First-principles data

Compound; Space group; Method; Net moment [μB/formula unit]
monoclinic CdMg4S5; C2/m, #12; DFT (PBE); 0.00